Calculated properties

When Al4 B1 Ga1 N6 (Cm, no. 8) is calculated with PBEsol, the unit cell volume (24 atoms) is 234.2 Å³.

We ran r2SCAN on zinc-blende ZnTe and found that its unit cell volume (8 atoms) is 228.7 Å³ and its volume per atom is 28.59 Å³.

We ran RPBE on C1 Nb1 Ta1 (P3m1, no. 156) and found that its cell volume (9 atoms) is 128.2 Å³.

We ran r2SCAN on Sc2IrGe2 (C2/m) and found that its unit cell volume (Z = 4) is 362.4 Å³.

When stannite-type copper cobalt tin sulfide is calculated with optB88-vdW, the cell volume is 314.7 Å³ and the number of formula units Z is 2.

We ran PBEsol, at 300 K with vibrations, on the crystal relaxed again in that on cuprous chromite (R-3m, no. 166) and found that its cell volume (hexagonal axes) is 126.8 Å³ and its number of formula units Z is 3.

When Ir1 Nb1 (Cmmm, no. 65) is calculated with HSE06, the conventional cell volume (8 atoms) is 125.7 Å³.

We ran r2SCAN+SOC on N3 Nb2 Zr1 (P-6m2, no. 187) and found that its cell volume is 132.8 Å³ and its number of atoms in the cell is 12.

We ran r2SCAN on Al3 Ni1 Pd2 Zr3 (P-62m, no. 189) and found that its unit cell volume (9 atoms) is 153.6 Å³ and its volume per atom is 17.07 Å³.

We ran r2SCAN on H11 N30 Re1 Si18 (P1, no. 1) and found that its volume of the unit cell (60 atoms) is 615.0 Å³.

We ran PBEsol on C2 Mo1 N3 Ti4 (R3m, no. 160) and found that its conventional cell volume (hexagonal axes) is 288.7 Å³ and its number of formula units Z is 3.

We ran PBEsol on C1 Ge2 Si8 Sn1 (P1, no. 1) and found that its unit cell volume (Z = 1) is 232.0 Å³.

We ran MACE-MPA-0 (machine-learned potential) on Co1 Cu3 (Cmcm, no. 63) and found that its unit cell volume is 188.1 Å³, its number of formula units Z is 4 and its volume per atom is 11.76 Å³.

When C4 Ge1 Hf2 Si3 (R3m, no. 160) is calculated with LDA, the unit-cell volume (hexagonal axes) is 398.3 Å³ and the number of formula units Z is 3.

We ran PBEsol on S5 Sc6 Se1 (C2/m, no. 12) and found that its volume of the conventional unit cell is 419.7 Å³ and its number of formula units Z is 2.

We ran r2SCAN+rVV10 on C$_{10}$H$_{10}$N$_{6}$ (P-1, no. 2) and found that its unit-cell volume is 491.4 Å³ and its number of atoms in the cell is 52.

We ran r2SCAN on ordered Hf$_{0.25}$Ti$_{0.75}$O$_{2}$ (P-1, no. 2) and found that its unit cell volume (24 atoms) is 245.3 Å³.

When hafnium germanate (P-42$_{1}$m, no. 113) is calculated with revTPSS, the cell volume V (12 atoms) is 133.3 Å³ and the volume per atom is 11.11 Å³.

When zincblende magnesium telluride is calculated with HSE06, the cell volume V is 270.3 Å³ and the number of atoms in the cell is 8.

We ran r2SCAN on TiFePt14 (P4/mmm) and found that its unit cell volume (16 atoms) is 241.3 Å³.

When Al1 Cu1 Mo2 (P4/mmm, no. 123) is calculated with r2SCAN, the unit cell volume (4 atoms) is 57.69 Å³.

We ran PBEsol on Ge3 Pt1 Sr1 (I4mm, no. 107) and found that its cell volume V (Z = 2) is 202.9 Å³.

When SrScAg2Ga2 (P-3m1) is calculated with TPSS, the volume of the unit cell (Z = 1) is 132.7 Å³.

We ran r2SCAN on Co1 Fe3 Si4 (R3, no. 146) (remark: doubtful) and found that its unit-cell volume (hexagonal axes) is 259.1 Å³ and its number of formula units Z is 3.